Simulation summary

compound; space group; functional; result
B4Ca2Co2Rh3; Fmmm; rev-vdW-DF2; "cell volume (Z = 4) 555.2 Å³; volume per atom 12.62 Å³"
AuO2Y; P3m1; DFT (PBEsol); "unit cell volume 63.80 Å³; number of formula units Z 1"
RhPt; P4/nmm; DFT (PBEsol); unit cell volume (Z = 2) 57.04 Å³
ScY2Ga2N5; Imm2; vdW-DF-C09; "unit cell volume (20 atoms) 292.1 Å³; volume per atom 14.61 Å³"
Hg2MgTe4Zn; I-4; r2SCAN+rVV10; "unit cell volume 521.0 Å³; number of formula units Z 2; volume per atom 32.56 Å³"
Mg2Rh5Si2Sb; P4/mbm; r2SCAN meta-GGA; unit cell volume (20 atoms) 306.0 Å³
SrLiBiTe3; P21/m; SOGGA; "unit-cell volume 375.5 Å³; number of atoms in the cell 12"
Ge4SiSn; Cm; MACE-MPA-0 (machine-learned potential); cell volume V (Z = 2) 293.9 Å³